Simulation summary

formula, space group, method, unit cell volume (Z = 4) [Å³], volume per atom [Å³]
IrP2, P21/c, DFT-r2SCAN, 183.2, 15.27